Computed values

With r2SCAN+rVV10 with HSE06 band edges, we obtain for Se on Ge's site in Ge2TeSe [Pm] (site 1b at 0.46 0.5 0.47, in the growth that favours it most) (remark: further charges may be stable) a formation energy with Fermi level in mid gap of 0.85 eV. Calculations on a V(H) center in rubidium hypophosphite (RbH2PO2) [Pnma, orthorhombic] (4c position, (x, y, z) = (-0.02, 0.25, 0.55), μ_i fixed by equilibrium with the crystal's decomposition products) with r2SCAN with HSE06 band edges (remark: From another starting structure this defect rearranged the whole cell, so a lower form exists, its energies are upper limits, and its levels may be wrong) yield a formation energy with Fermi level in mid gap of 1.39 eV.